Simulation summary

We ran r²SCAN on BaC2O4·H2O (C2/m) and found that its 2p orbital population per O atom (occupied states) is 4.8 and its occupied O 2p band center relative to the valence band maximum is -3.20 eV.

We ran r²SCAN on Ba4AlSi3 (Pmm2) and found that its 5p orbital population per Ba atom (occupied states) is 6.0, its centre of gravity of the occupied Ba 5p states with respect to the Fermi energy is -14.07 eV, its 3p orbital population per Al atom (occupied states) is 2.7, its centre of gravity of the occupied Al 3p states with respect to the Fermi energy is -1.98 eV, its 3p orbital population per Si atom (occupied states) is 3.6 and its centre of gravity of the occupied Si 3p states with respect to the Fermi energy is -2.05 eV.

We ran r²SCAN on orthorhombic Sr3Zn4Si4 (Immm) and found that its 3d orbital population per Zn atom (occupied states) is 10, its centre of gravity of the occupied Zn 3d states with respect to the Fermi energy is -7.72 eV, its 3p orbital population per Si atom (occupied states) is 4.0 and its centre of gravity of the occupied Si 3p states with respect to the Fermi energy is -2.62 eV.

When La2AuAs2O (C2/m) is calculated with r²SCAN, the 5d orbital population per La atom (occupied states) is 1.6, the occupied La 5d band center relative to the valence band maximum is -3.72 eV, the 4f orbital population per La atom (occupied states) is 0.2, the occupied La 4f band center relative to the valence band maximum is -2.86 eV, the 5d orbital population per Au atom (occupied states) is 9.6 and the occupied Au 5d band center relative to the valence band maximum is -5.25 eV.

We ran r2SCAN+rVV10 on triclinic C16H18NPS2 (P-1) and found that its 2p orbital population per N atom (occupied states) is 3.6, its occupied N 2p band center relative to the valence band maximum is -6.44 eV, its 3p orbital population per S atom (occupied states) is 4.5 and its occupied S 3p band center relative to the valence band maximum is -1.51 eV.

When trigonal KTlSiF6 (P312) is calculated with r²SCAN, the 3p orbital population per Si atom (occupied states) is 0.6, the occupied Si 3p band center relative to the valence band maximum is -4.55 eV, the 2p orbital population per F atom (occupied states) is 5.7 and the occupied F 2p band center relative to the valence band maximum is -2.41 eV.

When CaSn2O5 (P-1) is calculated with r²SCAN, the 5s orbital population per Sn atom (occupied states) is 0.7, the occupied Sn 5s band center relative to the valence band maximum is -6.09 eV, the 5p orbital population per Sn atom (occupied states) is 0.9, the occupied Sn 5p band center relative to the valence band maximum is -3.32 eV, the 2p orbital population per O atom (occupied states) is 5.1 and the occupied O 2p band center relative to the valence band maximum is -1.77 eV.

We ran r²SCAN on tetragonal Ba6Au3N2 (I4/mmm) and found that its 5p orbital population per Ba atom (occupied states) is 6.0, its centre of gravity of the occupied Ba 5p states with respect to the Fermi energy is -13.78 eV, its 5d orbital population per Au atom (occupied states) is 9.9, its centre of gravity of the occupied Au 5d states with respect to the Fermi energy is -4.50 eV, its 2p orbital population per N atom (occupied states) is 4.7 and its centre of gravity of the occupied N 2p states with respect to the Fermi energy is -1.51 eV.

When rhombohedral Gd3ScO6 (R-3) is calculated with r²SCAN, the 2p orbital population per O atom (occupied states) is 4.9 and the occupied O 2p band center relative to the valence band maximum is -1.52 eV.

We ran r²SCAN on rhombohedral SrAu8Bi3 (R3m) and found that its 5d orbital population per Au atom (occupied states) is 9.8, its centre of gravity of the occupied Au 5d states with respect to the Fermi energy is -4.40 eV, its 6s orbital population per Bi atom (occupied states) is 2.0, its centre of gravity of the occupied Bi 6s states with respect to the Fermi energy is -10.92 eV, its 6p orbital population per Bi atom (occupied states) is 3.3 and its centre of gravity of the occupied Bi 6p states with respect to the Fermi energy is -3.14 eV.

We ran r2SCAN+rVV10 on monoclinic Cs4Ge2S7 (C2/c) and found that its 5p orbital population per Cs atom (occupied states) is 6.0, its occupied Cs 5p band center relative to the valence band maximum is -7.33 eV, its 4s orbital population per Ge atom (occupied states) is 1.2, its occupied Ge 4s band center relative to the valence band maximum is -9.44 eV, its 4p orbital population per Ge atom (occupied states) is 2.2 and its 3p orbital population per S atom (occupied states) is 4.7.

We ran r2SCAN+U+rVV10 on triclinic C3H11MnNO8P2 (P-1) and found that its 2p orbital population per N atom (occupied states) is 3.8, its occupied N 2p band center relative to the valence band maximum is -7.94 eV, its 1s orbital population per H atom (occupied states) is 0.5, its occupied H 1s band center relative to the valence band maximum is -7.01 eV, its 3d orbital population per Mn atom (occupied states) is 5.2 and its occupied Mn 3d band center relative to the valence band maximum is -1.96 eV.

We ran r2SCAN+rVV10 on monoclinic K4Ba2GeSb4 (Cc) and found that its 4p orbital population per Ge atom (occupied states) is 2.7, its 5s orbital population per Sb atom (occupied states) is 1.7, its occupied Sb 5s band center relative to the valence band maximum is -8.06 eV, its 5p orbital population per Sb atom (occupied states) is 4.4 and its occupied Sb 5p band center relative to the valence band maximum is -1.13 eV.

When monoclinic KHgIBr2 (P21/m) is calculated with r2SCAN+rVV10, the 3p orbital population per K atom (occupied states) is 6.0, the occupied K 3p band center relative to the valence band maximum is -12.58 eV, the 5d orbital population per Hg atom (occupied states) is 10, the occupied Hg 5d band center relative to the valence band maximum is -5.69 eV, the 5p orbital population per I atom (occupied states) is 5.5 and the occupied I 5p band center relative to the valence band maximum is -1.14 eV.

When Y12Ni6Bi (Im-3) is calculated with r²SCAN, the 4d orbital population per Y atom (occupied states) is 2.1, the centre of gravity of the occupied Y 4d states with respect to the Fermi energy is -1.59 eV, the 3d orbital population per Ni atom (occupied states) is 8.9, the centre of gravity of the occupied Ni 3d states with respect to the Fermi energy is -2.04 eV, the 6s orbital population per Bi atom (occupied states) is 1.6 and the centre of gravity of the occupied Bi 6s states with respect to the Fermi energy is -11.35 eV.

When La3SiN4F (Pnma) is calculated with r²SCAN, the 2p orbital population per N atom (occupied states) is 4.1, the occupied N 2p band center relative to the valence band maximum is -1.86 eV, the 2p orbital population per F atom (occupied states) is 5.5 and the occupied F 2p band center relative to the valence band maximum is -6.07 eV.